r²SCAN run on Ti3MoC3 (Cmcm) finished: Ti 3d partial density of states at the Fermi level per eV per Ti atom = 0.36, Mo 4d partial density of states at the Fermi level per eV per Mo atom = 0.58, C 2p partial density of states at the Fermi level per eV per C atom = 0.089
r2SCAN+rVV10 run on Hf3Se2 (I4/mmm) finished: Bader partial charge averaged over Hf sites = 0.82 e, Bader partial charge averaged over Se sites = -1.23 e
r²SCAN run on Ba2ZnSc(BO3)3 (P-1) finished: B/G = 2.03, longitudinal sound velocity = 5.51 km/s, v_t = 3.01 km/s, average sound velocity = 3.35 km/s, Debye temperature = 425 K, lower limit of lattice thermal conductivity = 1.2 W/(m·K)
r²SCAN run on Mg5Pd (Pmma) finished: Bader partial charge averaged over Mg sites = 0.85 e, Bader partial charge averaged over Pd sites = -4.25 e
r²SCAN run on CrMnIrGe (F-43m) finished: magnetic moment = 0.42 μB per atom
r²SCAN run on Cd2HgZn3S6 (P3m1), (10-10) plane strained biaxially by -2% finished: softest optical mode frequency at q = 0 (negative if unstable) = 20.23 cm^-1
r2SCAN with HSE06 band edges run on Dy–GaAs(110) interface (remark: this method failed a lab check: a barrier's change between two contacts on one III–V crystal; this method failed a lab check: a barrier's change between two nitrides or other such compounds on Si or Ge; 4f levels left out) finished: Φ_Bn = 0.55 eV, Φ_Bp = 0.67 eV; vs experiment: Dy on GaAs: Schottky barrier for electrons = 0.85 eV (single crystal, (100) face, n-type, I-V)
r2SCAN+rVV10 run on hexagonal BN finished: average QTAIM atomic volume of B = 1.8 Å3, average QTAIM atomic volume of N = 15.8 Å3
r2SCAN with HSE06 band edges run on Rb2ThF6 (P-62m), F vacancy, site 3g at 0.67 0 0.5, in the growth that favours it most (remark: further charges may be stable) finished: E_f(q = +1, E_F = E_VBM) = -6.26 eV, E_f(q = 0, E_F = E_VBM) = 0.88 eV, E_f(q = -1, E_F = E_VBM) = 9.34 eV
HSE06 run on La2NiVO6 (R-3), under an applied pressure of 1.5 GPa finished: largest on-site spin moment = 1.697 μ_B
LDA run on CoAgTe4 (P2/m), under an applied pressure of 1 GPa (remark: without LO-TO splitting) finished: top zone-centre optical mode = 246 cm^-1
r2SCAN+rVV10 run on cubic LaSe(100)/rhombohedral KNdS2(10-14) (remark: this method failed a lab check: work of separation) finished: interface separation energy = 1.23 J m⁻²
r²SCAN run on Ta2Ru3 (P2/m) finished: mass density = 14.35 g cm⁻³, decomposition energy (negative if stable) = 13 meV atom⁻¹, crystal binding energy relative to isolated atoms = 7.37 eV atom⁻¹, Fermi-level density of states = 0.44 per eV per atom
r²SCAN run on LiIrF6 (R-3) finished: B_0 = 21 GPa
PBEsol run on Mo6RhAg (Pm-3) finished: B_0 = 263 GPa
r²SCAN run on La3CoSn (Pm-3m) finished: formation energy from the elements = -0.46 eV atom⁻¹
SG4 run on Sr2Ni2SnSi3 (Cm), uniaxial strain ε = -1.5% along [100] finished: D(E) averaged from about 0.4 eV below to about 0.4 eV above E_F = 0.452 states/eV per atom
r2SCAN+rVV10 run on orthorhombic LaYO3(001)/monoclinic BiSe2(100) finished: interface separation energy = 1.09 J m⁻², minimum interfacial distance = 2.14 angstrom, interfacial dipole = -1.66 eV
r²SCAN run on In6Al2N3As5 (R3m) finished: D(E) averaged from about 0.4 eV below to about 0.4 eV above E_F = 0.086 states/eV per atom
r2SCAN+U run on Sr2MnNbO6 (C2/c) finished: d ln μ/d ln V of the magnetic moment μ = 0.25, bulk modulus of elasticity = 151 GPa
r²SCAN run on SrPdGa2 (R-3m) finished: bandwidth of hyperbolic dispersion = 0.25 eV, average interband ε₂ between 800 and 2500 nm = 22
HSE06 run on RaPbCl4 (P4/mmm) finished: computed band gap E_g = 4.22 eV
r²SCAN run on Ag2CuAsO4 (P1) finished: modulus of elasticity in shear = 20.6 GPa, tensile modulus = 56.7 GPa, Poisson ratio (ν) = 0.38, mass density = 6.44 g cm⁻³, bulk modulus of elasticity = 71.7 GPa, universal anisotropy index (5G_V/G_R + K_V/K_R − 6) = 1.7
HSE03 run on Hf3RhCu2, (110)-cut slab, ~9 Å thick ({110} of the parent cubic lattice) finished: computed band gap E_g = 0.00 eV